First-principles data

Compound	Symmetry	Method	Width of hyperbolic range [eV]	Mean interband ε2 from 800 to 2500 nm
Al5Mg5Sr2	#47	r2SCAN meta-GGA	0.00	38
AlPtPdNi	#47	r2SCAN meta-GGA	0.00	36
CaY4Au5	P4/mmm	r2SCAN meta-GGA	0.00	29
CaLa2N	R3m	r2SCAN+rVV10	0.00	32
Bi2Pd6Ca	#164	r2SCAN meta-GGA	0.00	28
Pb2AgCl6	#136	r2SCAN+rVV10	0.28	2.8
Y2Pd2Ga	Immm	r2SCAN meta-GGA	0.00	32
Al7CuY2	#99	r2SCAN meta-GGA	0.00	49